Calculated properties

We ran DFT (PBEsol) on Rb$_3$OI (P6$_3$/mmc, hexagonal) and found that its unit-cell volume (10 atoms) is 355.5 Å³. When Bi$_2$InSbSe$_6$ (Pm, monoclinic) is calculated with DFT (LDA), the unit cell volume (10 atoms) is 277.8 Å³. We ran DFT (PBEsol) on LaMnGa (P4/nmm, tetragonal) and found that its unit-cell volume is 126.6 Å³ and its number of atoms in the cell is 6. When scheelite-type KTcO$_4$ is calculated with PET-OMat-S (machine-learned potential), the unit cell volume is 433.6 Å³ and the number of atoms in the cell is 24. When IrCu$_4$Ag (P3m1, trigonal) is calculated with HISS, the volume of the unit cell (Z = 1) is 80.16 Å³ and the volume per atom is 13.36 Å³. We ran DFT (r2SCAN) on HfAgGa (P-6m2, hexagonal) and found that its cell volume (3 atoms) is 53.43 Å³ and its volume per atom is 17.81 Å³. When SiGe (P6$_3$/mmc, hexagonal) is calculated with DFT (LDA), the unit cell volume is 69.27 Å³ and the number of atoms in the cell is 4. When BaCa$_4$Te$_3$Se$_2$ (Cm, monoclinic) is calculated with DFT (PBEsol), the unit cell volume is 614.9 Å³, the number of atoms in the cell is 20 and the volume per atom is 30.74 Å³. We ran DFT (r2SCAN) on CaCdBe$_6$S$_8$ (P-42m, tetragonal) and found that its unit-cell volume (16 atoms) is 280.9 Å³. We ran PET-MAD-S 1.6 (machine-learned potential) on GaB$_2$NAs$_2$ (P3m1, trigonal) and found that its volume of the conventional unit cell is 78.16 Å³ and its number of formula units Z is 1. When LaRhSi$_2$ (Cmcm, orthorhombic) is calculated with DFT (r2SCAN), the unit-cell volume (Z = 4) is 309.0 Å³ and the volume per atom is 19.31 Å³. When Zr$_5$Te$_4$ (I4/m, tetragonal) is calculated with DFT (PBE), the unit cell volume is 457.0 Å³ and the number of atoms in the cell is 18.